Calculated properties

Ca4O3F2 in C2/m | r2SCAN+D4 | cell volume 272.9 Å³ | number of formula units Z 2 | volume per atom 15.16 Å³
InGa3N3As in P3m1 | PBEsol | volume of the conventional unit cell (8 atoms) 118.9 Å³ | volume per atom 14.86 Å³
CuAsF4 in Cmmm | PBE | volume of the conventional unit cell (Z = 2) 172.3 Å³
InAl4GaN6 in P3m1 | LDA | unit cell volume (12 atoms) 133.7 Å³
Lu2AuZn in Pm | r2SCAN | unit cell volume 86.90 Å³ | number of atoms in the cell 4 | volume per atom 21.72 Å³
Li5ZnCu in C2 | HSE06 | cell volume 221.0 Å³ | number of atoms in the cell 14
CuIr3Ni2 in P3m1 | PBE | cell volume 79.16 Å³ | number of formula units Z 1
ZrHfN2 in P4/mmm | PET-OMAD-S (machine-learned potential) | cell volume 46.26 Å³ | number of formula units Z 1 | volume per atom 11.57 Å³
brucite magnesium dihydroxide | HSE06+D3 | volume of the conventional unit cell (Z = 1) 38.60 Å³
RbKTe5 in Cm | vdW-DF-C09 | volume of the unit cell 517.8 Å³ | number of atoms in the cell 14
STO in P4mm | r2SCAN | volume of the conventional unit cell (Z = 1) 59.69 Å³ | volume per atom 11.94 Å³
Sr3Ga2As4 in C2/c | HISS | volume of the unit cell 968.2 Å³ | number of atoms in the cell 36
LiCoN in Pmma | r2SCAN+rVV10 | unit cell volume 63.06 Å³ | number of atoms in the cell 6
CsErZnTe3 in Cmcm | vdW-DF3-opt2 | unit cell volume (24 atoms) 833.5 Å³
Na2P in P-6m2 | r2SCAN | cell volume (Z = 3) 214.0 Å³ | volume per atom 23.78 Å³
SrCaTiSnO6 in Pmmm | PBEsol | unit cell volume (Z = 1) 124.1 Å³ | volume per atom 12.41 Å³